Simulation summary

Within PBEsol, NbVB₈ (space group No. 12) (remark: doubtful: it relaxed to a cell whose proportions differ from the given one's by over 8%) is found to have an average DOS within approximately ±0.4 eV of the Fermi level of 0.300 states/eV per atom, a Hill-averaged shear modulus G_H of 209.7 GPa, a VRH-averaged elastic modulus E of 495.1 GPa, a highest zone-center phonon frequency of the computed cell of 890.2 cm⁻¹, a formation energy referenced to the Immm phases of VB₄ and NbB₄ of 29.62 meV per atom and a Poisson's ratio (Voigt–Reuss–Hill average) of 0.181.

Within HSE06, TaTiSi₂C₄ (space group No. 156) (remark: doubtful: it includes the strain energy of another functional's geometry) is found to have a heat of formation of -0.13 eV per atom.